Simulation summary

r2SCAN+rVV10 run on La₅YP₆ (C2/m) finished: elastic tensor component C46 = 17.9 GPa
DFT-r2SCAN run on beta-lanthanum scandium borate (R32), temp. 300 K finished: lattice thermal conductivity κ_L in the a direction = 2.9 W/m·K, b-axis lattice thermal conductivity = 2.9 W/m·K, κ_L along c = 2.7 W/m·K [lab value: LaSc3(BO3)4 (monoclinic, C2/c): thermal conductivity = 3.2 W/(m K) (single crystal, 300 K, undoped); LaSc3(BO3)4 (phase not stated): thermal conductivity = 3.52 W/(m K) (undoped host)]
r2SCAN+rVV10 run on PbAl2Cl8 (C2/c) finished: lead 6s occupation number per atom = 2.0, centre of gravity of the occupied Pb 6s states with respect to the top of the valence band = -5.86 eV, lead 6p occupation number per atom = 1.1, aluminum 3p occupation number per atom = 1.5, chlorine 3p occupation number per atom = 5.4, centre of gravity of the occupied Cl 3p states with respect to the top of the valence band = -1.60 eV
DFT-r2SCAN run on FeOF (Pmn21) finished: Weiss constant θ = -1460 K